compound  space group  theory  result
tetragonal Sr4PS2Cl  I4/mmm, #139  r2SCAN+rVV10  electron band mass 0.41 m_e
LaNiCuAs2  I-4m2  r2SCAN  orbital-resolved DOS at EF for La 5d (eV⁻¹ per La atom) 0.50; orbital-resolved DOS at EF for La 4f (eV⁻¹ per La atom) 0.12; orbital-resolved DOS at EF for Ni 3d (eV⁻¹ per Ni atom) 0.73; orbital-resolved DOS at EF for Cu 3d (eV⁻¹ per Cu atom) 0.12; orbital-resolved DOS at EF for As 4s (eV⁻¹ per As atom) 0.034; orbital-resolved DOS at EF for As 4p (eV⁻¹ per As atom) 0.41
orthorhombic Ru7Mo  Fmm2, #42  PET-MAD-S 1.6 (machine-learned potential)  volume 14 Å3/atom
hexagonal Pt4HoB  P6/mmm, #191  r2SCAN  volume 16 Å3/atom
triclinic Co3(SeO3)3·H2O  P-1, #2  HSE06  calculated min. direct gap 4.34 eV
monoclinic MnLaTeO6  C2/c, #15  r2SCAN+U  mean Bader charge on lanthanum atoms 2.32 e; mean Bader charge on manganese atoms 1.85 e; mean Bader charge on tellurium atoms 3.43 e; mean Bader charge on oxygen atoms -1.27 e
orthorhombic CoPO4  Pna2_1, #33  r2SCAN+U  electron effective mass me* along the a direction 7.2 m_e; electron mass parallel to the c-axis 12 m_e
Hg2SBrCl  C2/m  r2SCAN + spin-orbit coupling  valence-band spin-splitting energy 0.00 meV; linear-in-k valence-band spin-splitting parameter 0.00 eV Å; spin splitting of the conduction band 0.00 meV; k-linear conduction-band spin-splitting coefficient 0.00 eV Å